## KIO3 (space group R3c)
r2SCAN results
total spin moment per formula unit: 0.00 μB

## B2 FeAl
PBE results
remark: other calculations of this phase find no net moment
total spin moment per formula unit: 0.74 μB

## In$_{24}$NbAs$_{7}$O$_{56}$ (space group C2)
r2SCAN results
total spin moment per formula unit: 0.00 μB

## Ar2LaMoF6 (space group Fm-3m)
r2SCAN+U results
total spin moment per formula unit: 0.00 μB

## Ti5Fe4Rh (space group P4/mmm)
PBEsol results
total spin moment per formula unit: 0.34 μB

## LiMgBN2 (space group R3m)
r2SCAN results
total spin moment per formula unit: 0.00 μB

## Ga$_{4}$SiSb$_{2}$Te (space group I-42m)
HSE06+D3 results
total spin moment per formula unit: 0.00 μB

## Sr$_{2}$MnZnO$_{2}$S$_{2}$ (space group P3m1)
LDA+U results
remark: other calculations of this phase find no net moment
total spin moment per formula unit: 5.00 μB